Calculated properties

crystal & space group & theory & NN Bi–O separation [angstrom] & NN Ca–O separation [angstrom] & NN K–O separation [angstrom] \\
\hline
Bi1 Ca2 K3 O6 & C2/m & r²SCAN & 2.16 & 2.39 & 2.69 \\